formula	space group	theory	calculated least direct gap [eV]
CsAgTe	I4/mmm	HSE06	2.52